Computed values

compound; space group; functional; result
Li2VCl4; Cmmm; PBE; "unit cell volume 275.5 Å³; number of atoms in the cell 14; volume per atom 19.68 Å³"
UCoAl; P-62m, No. 189; r²SCAN; "cell volume 151.0 Å³; number of formula units Z 3"